Simulation summary

Formula & Space group & Case & Functional & Remark & Result \\
\hline
CuZn₁₃ & C2/m & - & r²SCAN & - & single-crystal elastic constant C11 137 GPa; single-crystal elastic constant C12 84.6 GPa; single-crystal elastic constant C13 74.7 GPa; single-crystal elastic constant C22 114 GPa; single-crystal elastic constant C23 85.7 GPa; single-crystal elastic constant C33 115 GPa \\
La₄Ni₃Ga & Pmm2 & - & r²SCAN & - & gallium 4s occupation number per atom 1.2; occupied Ga 4s band centre relative to E_F -6.25 eV; gallium 4p occupation number per atom 2.1; occupied Ga 4p band centre relative to E_F -1.77 eV \\
amorphous silicon yttrium magnesium oxide (Si₀.₅₅Y₀.₃₆Mg₀.₀₉O₁.₇₃) & - & - & r2SCAN+rVV10 & a learned potential made the glass; this method failed its lab check; its conductivities tend to be low & Allen-Feldman thermal conductivity at 100 K 0.411 W/(m·K); Allen-Feldman thermal conductivity at 150 K 0.554 W/(m·K); Allen-Feldman thermal conductivity at 200 K 0.649 W/(m·K); Allen-Feldman thermal conductivity at 250 K 0.716 W/(m·K); Allen-Feldman thermal conductivity at 400 K 0.830 W/(m·K); Allen-Feldman thermal conductivity at 500 K 0.870 W/(m·K) \\
Zr₂Ni₁₇ & R3̄m & - & r²SCAN & - & Ni–Ni nearest-neighbor distance 2.32 Å; minimum Zr–Ni interatomic distance 2.80 Å \\
Cs₃MoO₃H₃ & R3 & +2% uniaxial strain along [1-100] & r²SCAN & doubtful: the cells may differ in a second way, such as a distortion that only some of them made, so their differences needn't come from the stated change & calculated E_g 3.26 eV \\
Mg2CdO3 & P-3m1 & electrons & r2SCAN + SOC & - & thermoelectric power (TEP) at 300 K with doping of 1e+18 per cubic centimetre -350 μV K⁻¹; thermoelectric power (TEP) at 300 K with doping of 1e+19 per cubic centimetre -166 μV K⁻¹; thermoelectric power (TEP) at 300 K with doping of 1e+20 per cubic centimetre -47 μV K⁻¹ \\
LaAg₇Al₅ & Imm2 & - & r²SCAN & - & intensity reflection coefficient at 450 nm 59 %; intensity reflection coefficient at 550 nm 64 %; intensity reflection coefficient at 633 nm 66 %; intensity reflection coefficient at 650 nm 66 % \\
Hf₃Zn on a-HfO₂ & - & - & r²SCAN & a learned potential made the glass; this method failed a lab check: effective work function on HfO₂ & effective work function (EWF) 3.55 eV \\
Sc₃Pt₇Si₄ & P1̄ & neutral Pt vacancy (next to 5 Pt, 4 Sc and 3 Si), 28-atom cell & r2SCAN+D3(BJ)-ATM & - & D(E) averaged from about 0.4 eV below to about 0.4 eV above E_F 0.432 states/eV per atom \\
BaPd(PO4)2 & C2/m & holes & r2SCAN + SOC & The undoped crystal's own electrons and holes change the coefficient by 10 μV/K or more up to 10¹⁸ per cm³ at 900 K, and the second set's often at heavier doping and lower temperature too. Those values hang on the gap, and on giving electrons and holes the same relaxation time. r2SCAN usually makes a gap too narrow. HSE06 gives these bands a gap of 2.62 eV & thermoelectric power (TEP) at 300 K with doping of 1e+18 per cubic centimetre 696 μV K⁻¹; thermoelectric power (TEP) at 300 K with doping of 1e+19 per cubic centimetre 498 μV K⁻¹; thermoelectric power (TEP) at 300 K with doping of 1e+20 per cubic centimetre 300 μV K⁻¹; thermoelectric power (TEP) at 300 K with doping of 1e+21 per cubic centimetre 105 μV K⁻¹ \\
Zr₂Ir₂BiSb & Pm & - & r²SCAN & - & pressure coefficient of the band gap dE_g/dP 54.8 meV/GPa; calculated derivative of the band gap with respect to ln V -8.42 eV; calculated logarithmic volume derivative of the minimum direct bandgap -8.42 eV; bulk modulus 154 GPa \\
Na3HoCl6 & P21/c & - & r2SCAN+rVV10 & - & rms vibrational amplitude of sodium along a single axis at T = 0 K 0.081 Å; rms vibrational amplitude of holmium along a single axis at T = 0 K 0.040 Å; rms vibrational amplitude of chlorine along a single axis at T = 0 K 0.066 Å \\